Simulation summary

Task: estimate the r2SCAN meta-GGA result for LiCuMgS<sub>2</sub> in Pccm, no. 49.
Answer: E above hull 87 meV atom⁻¹, cohesive energy 3.72 eV per atom and density ρ 2.74 g/cc

Q: What does r2SCAN meta-GGA give for Sc<sub>3</sub>TaRh<sub>4</sub> in P4/mmm, no. 123?
A: The unscreened intraband plasma energy is 4.41 eV, the minimum Drude plasma frequency over polarization directions is 3.95 eV, the lowest bulk plasmon energy is 11.43 eV, the negative of the ratio of the real to the imaginary part of the permittivity at 633 nm is 0.30, the solar-weighted absorptance of an optically thick sample is 41 % and the luminous transmittance T<sub>lum</sub> for a 10 nm thin film is 40 %.

Task: estimate the r2SCAN with HSE06 band edges result for Be on B's site in KNa2BO3 in Pmmn (in the growth that favours it most) (remark: further charges may be stable).
Answer: energy of formation for net charge 0 with the electron chemical potential at the VBM 0.04 eV and energy of formation for net charge -1 with the electron chemical potential at the VBM 2.41 eV

Task: estimate the r2SCAN with HSE06 band edges result for Ni<sub>Ga</sub> in GaAlP<sub>2</sub> in P-4m2, no. 115.
Answer: (+/0) CTL above the VBM 0.05 eV, (+/0) CTL below the CBM 2.24 eV, (0/-) CTL above the VBM 0.96 eV, (0/-) CTL below the CBM 1.33 eV, (-/2-) CTL above the VBM 1.96 eV and (-/2-) CTL below the CBM 0.32 eV

Q: What does r2SCAN+rVV10 give for Na<sub>2</sub>Sc<sub>3</sub>Cu<sub>4</sub>Sn<sub>4</sub> in R-3m, no. 166?
A: The net magnetic moment μ is 0.0 μB/atom.

Task: estimate the r2SCAN meta-GGA result for Pb<sub>2</sub>ZrTiO<sub>6</sub> in P4mm, no. 99 (remark: signs depend on the cell's orientation).
Answer: linear EO (Pockels) coefficient r<sub>51</sub> 27.9 pm/V, linear EO (Pockels) coefficient r<sub>13</sub> 7.06 pm/V and linear EO (Pockels) coefficient r<sub>33</sub> 3.92 pm/V

Task: estimate the r2SCAN meta-GGA result for ScFe<sub>4</sub>P<sub>2</sub> in P4<sub>2</sub>/mnm, no. 136.
Answer: ρλ along the worst axis 19.5 ×10⁻¹⁶ Ω m² and degree of transport spin polarisation 25 %

Q: What does r2SCAN+rVV10 give for hexagonal InN(11-20) grown on α-Ge<sub>3</sub>N<sub>4</sub>(10-10)?
A: The work of interfacial separation is 1.96 J/m^2, the smallest cross-interface atomic separation is 1.82 angstrom and the interface dipole (ID) is -0.944 eV.